Computed values

With r2SCAN, we obtain for Ga₂NiZr in Cmcm a conventional cell volume (16 atoms) of 244.5 Å³. Calculations on B5P2AsBi2 in C2 with HSE06 yield a conventional cell volume (Z = 2) of 297.7 Å³.